Computed values

## orthorhombic ordered Na0.5Li0.5PuSe2 (Cmcm)
r2SCAN+rVV10 results
volume of the unit cell (32 atoms): 836.5 Å³

## tetragonal YCo2B2C (I4/mmm)
r²SCAN results
volume of the unit cell (12 atoms): 127.1 Å³